Simulation summary

We ran r2SCAN+rVV10 on Im-3m K(111) on R-3m GeSb2Te4(0001) (remark: this method failed a lab check: work of separation) and found that its work of separation is 0.68 J/m².